First-principles data

We ran SevenNet-l3i5+D3(BJ) (machine-learned potential) on Cu2InAlSe4 in #82 (ε_biax = +1.5% in the (001) plane) and found that its strain energy is 1.896 meV atom⁻¹ and its average of the two in-plane principal stresses (tension taken as positive) is 0.882 GPa.